Simulation summary

PBEsol gives HgZnS2 (space group I-42d) (remark: doubtful) an ε_∞ (isotropic average) of 8.387 and a direction-averaged n(0) of 2.896.